[r2SCAN] TaP2O7 (#205): electron effective mass = 2.30 electron masses
[r2SCAN] calcium zirconium oxide (CaZrO3) (#127): electron effective mass = 0.58 electron masses
[PBEsol] Tl2MnSiTe4 (#121): electron effective mass = 0.38 electron masses
[r2SCAN] Gd3NbO7 (#62): electron effective mass = 2.30 electron masses
[r2SCAN] Be2HgZnTeSe3 (#8), +1.6% (001) biaxial strain: electron effective mass = 0.14 electron masses
[r2SCAN+rVV10] C8H24O4P2S (P42/nmc): electron effective mass = 2.60 electron masses
[PBEsol] ilmenite-type zinc metatitanate, +1% axial strain in the [0001] direction (remark: doubtful): electron effective mass = 2.98 electron masses
[r2SCAN+U+rVV10] TlMo2O2Cl7 (#59): electron effective mass = 17.00 electron masses
[rVV10] C4Br2F6Te (#15), under 1.5 GPa pressure (remark: doubtful): electron effective mass = 3.71 electron masses
[r2SCAN] NaAgIn2S4 (#82): electron effective mass = 0.21 electron masses
[r2SCAN+rVV10] C16H16Ag2F6N2O6S4 (#2): electron effective mass = 4.10 electron masses
[r2SCAN+rVV10] K4Na2AsP (#187): electron effective mass = 0.18 electron masses
[r2SCAN+U] FeIn2SnO6 (#1): electron effective mass = 0.24 electron masses
[rMGGAC] Ba2GaNbO6 (#225) (remark: doubtful): electron effective mass = 1.68 electron masses
[r2SCAN] PbHf3O8 (#115): electron effective mass = 0.65 electron masses
[r2SCAN] Ag2Sc2NpS6 (#12): electron effective mass = 5.40 electron masses
[LDA] RbAlTe2 (#15): electron effective mass = 0.69 electron masses
[r2SCAN] Ca4Al2Si2O11 (#5): electron effective mass = 0.53 electron masses
[r2SCAN+rVV10] Na3Ba2PaS6 (#12): electron effective mass = 37.00 electron masses
[r2SCAN] FrInH4 (#141): electron effective mass = 0.59 electron masses
[r2SCAN] Cs3RhF7 (#127): electron effective mass = 38.00 electron masses
[PBEsol] K3In2Br5 (I4/mmm), -1.2% biaxial strain in the (100) plane: electron effective mass = 0.32 electron masses
[r2SCAN+rVV10] Tl3PaSn2S6 (#12): electron effective mass = 16.00 electron masses
[r2SCAN+rVV10] C13H11N7O3 (#13): electron effective mass = 8.90 electron masses
[SCAN] ScGe2TaO8 (#119): electron effective mass = 1.33 electron masses
[r2SCAN] Zn4MnSe5 (#156): electron effective mass = 0.17 electron masses
[r2SCAN] InZr3F15 (#167): electron effective mass = 10.00 electron masses
[MS1] Ca2ZrO4 (#139) (remark: doubtful): electron effective mass = 0.55 electron masses
[r2SCAN] Gd2W4O15 (#14): electron effective mass = 8.30 electron masses
[optPBE-vdW] Ga3Al2P4As (#160): electron effective mass = 0.11 electron masses
[r2SCAN+rVV10] C13H20O7 (P21): electron effective mass = 14.00 electron masses
[AM05] ZrSi5N8 (#166): electron effective mass = 0.47 electron masses